{"compound": "CoAsS", "space_group": "Pmn21", "method": "HSE", "lattice thermal conductivity along the most conductive direction at 300 K from the Boltzmann transport equation with HSE06 [W/(m·K)]": 59.15}
{"compound": "LuCuO2", "space_group": "R-3m", "system": "temperature: 300", "method": "HSE", "lattice thermal conductivity along the most conductive direction at 300 K from the Boltzmann transport equation with HSE06 [W/(m·K)]": 34.94, "mean phonon thermal conductivity κph at 300 K for isotopically pure material (Boltzmann transport, HSE06) [W/(m·K)]": 27.74, "four-phonon scattering rate normalized to the total rate for heat-carrying phonons at 300 K (BTE at the HSE06 level) [%]": 8.6, "mean free path above which phonons carry half of the heat at 300 K (Boltzmann transport, HSE06) [nm]": 225.4, "a-axis lattice thermal conductivity at 300 K (BTE, HSE06) [W/(m·K)]": 23.66, "bb component of the lattice thermal conductivity tensor at 300 K (BTE with HSE06 force constants) [W/(m·K)]": 23.66}
{"compound": "Na5VO5", "space_group": "Pbcm", "system": "temperature: 300", "method": "HSE", "lattice thermal conductivity along the most conductive direction at 300 K from the Boltzmann transport equation with HSE06 [W/(m·K)]": 1.99, "mean phonon thermal conductivity κph at 300 K for isotopically pure material (Boltzmann transport, HSE06) [W/(m·K)]": 1.79, "four-phonon scattering rate normalized to the total rate for heat-carrying phonons at 300 K (BTE at the HSE06 level) [%]": 14.4, "mean free path above which phonons carry half of the heat at 300 K (Boltzmann transport, HSE06) [nm]": 8.7, "a-axis lattice thermal conductivity at 300 K (BTE, HSE06) [W/(m·K)]": 1.91, "bb component of the lattice thermal conductivity tensor at 300 K (BTE with HSE06 force constants) [W/(m·K)]": 1.45}